Simulation summary

With DFT (r2SCAN), we obtain for Ra(OH)Cl (#62) a hull distance of 0.0 meV/atom, an E_coh of 4.27 eV/atom, a ρ_calc of 5.90 g cm⁻³ and a SOC-corrected formation energy of -2.282 eV/atom.
With r2SCAN+rVV10, we obtain for K2LiRhBr6 (#164) a hull distance of 6 meV/atom, an E_coh of 3.18 eV/atom and a ρ_calc of 3.92 g cm⁻³.
Calculations on Ta4CoP (I422) with DFT (PBEsol) yield an ab-plane ρ × λ of 44.43 10⁻¹⁶ Ω m², a ρ_0 × λ (∥ c) of 61.55 10⁻¹⁶ Ω m², a Poisson's ratio (Hill) of 0.266, a longitudinal wave velocity of the polycrystalline aggregate of 5.389 km/s, a shear sound speed (polycrystalline) of 3.044 km/s and a Debye temperature (elastic) of 407.6 K.
Calculations on Ba3Sn4P6 (P21/m) with r2SCAN+rVV10 yield a hull distance of 28 meV/atom, an E_coh of 3.90 eV/atom, a ρ_calc of 4.76 g cm⁻³ and a SOC-corrected formation energy of -0.684 eV/atom.
Calculations on CdIr2O6 (P-31m) with r2SCAN shifted to the HSE06 gap yield a calculated absorption onset energy minus bandgap of 0.06 eV, a photon energy at which the direct absorption coefficient reaches 10 μm⁻¹ of 1.36 eV, an α at 589 nm (direct transitions only) of 73 per μm and a photovoltaic efficiency limit of a 0.5 μm film from direct optical transitions of 31.8 %.
Calculations on TiVMn (Imma) with DFT (r2SCAN) yield a bulk modulus K of 110 GPa.
With hybrid DFT (HSE06), we obtain for the inner-shell 1s electrons of O atoms in Mo2O3 (#167) a BE relative to the VBM of 529.33 eV.
Calculations on ordered CuGaTe0.5S1.5 (#5) with r2SCAN with spin–orbit coupling (remark: The undoped crystal's own electrons and holes change the coefficient by 10 μV/K or more up to 10¹⁸ per cm³ at 900 K, and the second set's often at heavier doping and lower temperature too. Those values hang on the gap, and on giving electrons and holes the same relaxation time. r2SCAN usually makes a gap too narrow. HSE06 gives these bands a gap of 1.74 eV) yield an undoped conductivity σ divided by scattering time τ at 600 K of 0.00033 ×10¹⁸ per Ω m s and an undoped conductivity σ divided by scattering time τ at 900 K of 0.016 ×10¹⁸ per Ω m s.
Calculations on Ag3PS3 (C2/c) with DFT (r2SCAN) yield a hull distance of 31 meV/atom, an E_coh of 3.18 eV/atom and a ρ_calc of 5.05 g cm⁻³.
With r2SCAN+rVV10, we obtain for ordered SrSn0.5Ge0.5Se2 (#10) a mean Sr Bader volume of 19.3 Å^3, a mean Sn Bader volume of 23.6 Å^3, a mean Ge Bader volume of 20.0 Å^3 and a mean Se Bader volume of 35.1 Å^3.
Calculations on BaEr2NiO5 (#71) with DFT (r2SCAN) yield a molecular-field ordering temperature without the contribution of the 4f moments of 278 K, a θ_CW without 4f moments of -263 K, an energy span of the magnon dispersion of 79 meV and a max. magnon speed of 45 km/s.
With r2SCAN+U, we obtain for a neutral O vacancy in NiAl2O4 (P4122) (site 8d at 0.01 0.27 0.74, O-rich) a ΔM_tot of 0.0 Bohr magnetons.
Calculations on Sr7GeN6 (#60) with r2SCAN shifted to the HSE06 gap yield a calculated absorption onset energy minus bandgap of 0.25 eV, a photon energy at which the direct absorption coefficient reaches 10 μm⁻¹ of 3.19 eV, an α at 589 nm (direct transitions only) of 0.00 per μm and a photovoltaic efficiency limit of a 0.5 μm film from direct optical transitions of 14.3 %.
With r2SCAN+rVV10, we obtain for Ba6TeS5 (#12) a ΔE(VB1–VB2) of 0.00 eV.
With DFT (r2SCAN), we obtain for Zr3TiO8 (I-42m) a hull distance of 22 meV/atom, an E_coh of 7.32 eV/atom and a ρ_calc of 5.61 g cm⁻³.
With AMSET without the carriers' screening of phonons (r2SCAN's bands fitted to HSE06's, with spin-orbit coupling), we obtain for BaZrN2 (#129) a Fröhlich scattering fraction for holes in the impurity-free crystal at 600 K of 97 %, a ratio of the maximum p-type power factor along the best axis to the worst-axis power factor at the same carrier concentration (AMSET, 600 K) of 19.2, a peak thermoelectric power factor (PF) for holes along the most favorable axis calculated with AMSET at 600 K of 19.3 μW/(cm K²), an AMSET-predicted p-type electrical conductivity at a carrier density of 10¹⁹ cm⁻³ and T = 600 K of 11 S/cm and a hole drift mobility μ computed using AMSET at a carrier density of 10¹⁹ cm⁻³ and 600 K of 7 cm² V⁻¹ s⁻¹.